In on Si's site in hexagonal diamond Si (P63/mmc) (in the growth that favours it most) was studied in r²SCAN with HSE06 band edges, where its defect formation energy with E$_{F}$ halfway between the VBM and CBM equals 1.11 eV.

Within r²SCAN+rVV10 with HSE06 band edges, Mg at the Ga position in AgGaTe$_{3}$Zn (Cm) (defect formation energy minimized over growth conditions) (remark: further charges may be stable) is found to have a defect formation energy with E$_{F}$ halfway between the VBM and CBM of 0.06 eV.

Interstitial H in YZnAsO (P4/nmm) (in the growth that favours it most) was studied in r²SCAN with HSE06 band edges, where its defect formation energy with E$_{F}$ halfway between the VBM and CBM equals 1.79 eV.

An interstitial H atom in Ca$_{5}$O$_{6}$Zn (C2/m) (defect formation energy minimized over growth conditions) was studied in r²SCAN with HSE06 band edges, where its defect formation energy with E$_{F}$ halfway between the VBM and CBM equals 0.81 eV.

Within r²SCAN with HSE06 band edges, F at the O position in ordered Ga$_{0.5}$Al$_{1.5}$O$_{3}$ (P-1) (Wyckoff 2i, x = 0.12, y = 0.83, z = 0.67, growth conditions giving the defect its lowest formation energy) (remark: further charges may be stable) is found to have a defect formation energy with E$_{F}$ halfway between the VBM and CBM of 0.32 eV.

A Bi-on-Mo antisite in Bi$_{10}$Mo$_{3}$O$_{24}$ (C2) (Wyckoff position 4c at (0.13, 0.96, 0.93), growth conditions giving the defect its lowest formation energy) was studied in r²SCAN with HSE06 band edges (remark: further charges may be stable), where its defect formation energy with E$_{F}$ halfway between the VBM and CBM equals 1.49 eV.

Within r²SCAN+rVV10 with HSE06 band edges, a S-on-Se antisite in Ag$_{2}$BaS$_{3}$SeSn (P1) (defect formation energy minimized over growth conditions) (remark: further charges may be stable) is found to have a defect formation energy with E$_{F}$ halfway between the VBM and CBM of -0.05 eV.

Within r²SCAN with HSE06 band edges, an interstitial H atom in ordered Sc$_{0.5}$Al$_{0.5}$N (Pmc2$_{1}$) (defect formation energy minimized over growth conditions) is found to have a defect formation energy with E$_{F}$ halfway between the VBM and CBM of 1.46 eV.